First-principles data

When Ti4Ir in I4/m is calculated with SOGGA, the unit cell volume (Z = 2) is 154.2 Å³ and the volume per atom is 15.42 Å³.